r²SCAN+rVV10 run on amorphous Zr0.54Hf0.46O2 (remark: a learned potential made the glass) finished: glass-limit thermal conductivity at 300 K from Cahill's formula = 0.95 W m⁻¹ K⁻¹, high-temperature limit of the Cahill-Pohl minimum thermal conductivity = 1.1 W m⁻¹ K⁻¹, longitudinal wave velocity = 5.09 km/s, shear wave velocity = 2.65 km/s
r²SCAN+rVV10 run on CH7N7O4 (P-1) finished: principal EFG component V_zz at the C site = 2.60 ×10²¹ V/m², quadrupole asymmetry parameter for carbon = 0.08
DFT (r2SCAN) run on NbFeIrPt (I-4m2) finished: principal EFG component V_zz at the Nb site = -1.05 ×10²¹ V/m², quadrupole asymmetry parameter for niobium = 0.00, unsigned quadrupole coupling constant (QCC) of Nb = 8.12 MHz, position of the highest-frequency peak in the niobium NQR spectrum = 1.35 MHz, principal EFG component V_zz at the Fe site = 5.28 ×10²¹ V/m², quadrupole asymmetry parameter for iron = 0.00
HSE06 + SOC run on Al0.375Ga0.625Sb/Al0.9375Ga0.0625Sb on In0.25Al0.75Sb(001) finished: conduction band offset of Al0.9375Ga0.0625Sb with respect to Al0.375Ga0.625Sb = 0.256 eV, valence band offset of Al0.375Ga0.625Sb with respect to Al0.9375Ga0.0625Sb = 0.293 eV, theoretical bandgap of Al0.375Ga0.625Sb = 0.772 eV, theoretical bandgap of Al0.9375Ga0.0625Sb = 1.320 eV
DFT (LDA) run on S3SeSnTa (P3m1) finished: average volume per atom = 20.6 Å³/atom
hybrid DFT (HSE06) run on BaH4Zn (Pnma) finished: theoretical E_gap = 4.03 eV
DFT (PBEsol) run on Al2As3Ga (I-4m2), (110) in-plane biaxial strain of +2.4% (remark: without LO-TO splitting) finished: highest optical phonon frequency at Γ = 377 cm-1
r²SCAN with HSE06 band edges run on 2-MnP4, Ge-for-P substitution (Ge_P), Wyckoff 2i, x = 0.4, y = 0.3, z = 0.96, growth conditions giving the defect its lowest formation energy finished: charge-state 0 formation energy (E_F at the VB maximum) = 1.42 eV, charge-state -1 formation energy (E_F at the VB maximum) = 1.45 eV
r²SCAN with HSE06 band edges run on Ba5Ta4O15 (P-3m1), F on O's site, site 6i at 0.16 0.84 0.39 (remark: further charges may be stable) finished: emission linewidth at 300 K for hole capture by the 0 charge state = 0.56 eV
DFT (r2SCAN) run on Cu2Si2Th (I4/mmm) finished: bare plasma frequency ω_pl = 3.68 eV, Fermi velocity v_F (rms) = 5.66 ×10⁵ m/s, ρλ = 22.1 ×10⁻¹⁶ Ω m², smallest intraband plasma frequency = 3.02 eV, maximum Drude plasma frequency = 3.97 eV, figure of merit ρλ along the optimal transport axis = 19.9 ×10⁻¹⁶ Ω m²
DFT (r2SCAN) run on Ba12IrPd6 (R-3) finished: bare plasma frequency ω_pl = 1.90 eV, Fermi velocity v_F (rms) = 2.73 ×10⁵ m/s, ρλ = 39.2 ×10⁻¹⁶ Ω m², smallest intraband plasma frequency = 1.70 eV, maximum Drude plasma frequency = 1.99 eV, figure of merit ρλ along the optimal transport axis = 36.1 ×10⁻¹⁶ Ω m²
HSEsol run on (100)-oriented MoTa2 surface (C2/m), 4.0 Å thin film (remark: doubtful) finished: density of states N(E) averaged over approximately E_F ± 0.2 eV = 1.006 states/eV per atom